Calculated properties

Rh4Ni5Co (space group C2/m, #12) / r²SCAN / Bader partial charge averaged over Co sites 0.39 e / Bader partial charge averaged over Ni sites 0.13 e / Bader partial charge averaged over Rh sites -0.26 e